DFT results

kesterite Cu2ZnGeS4 by hybrid DFT (HSE06) => cell volume per atom 19 Å³ per atom
IBrCl2 (P-1), pressure: 2 GPa by MACE-MPA-0+D3(BJ) (machine-learned potential) => cell volume per atom 28 Å³ per atom